Simulation summary

Mn3CoAs4 (P2/m, #10) by r2SCAN + SOC => MAE 0.068 meV per magnetic atom, magnetocrystalline anisotropy field μ₀H_A 0.79 T, magnetic hardness parameter κ 0.62, theoretical maximum energy product 217 kJ/m³, μ₀M_spin 1.04 T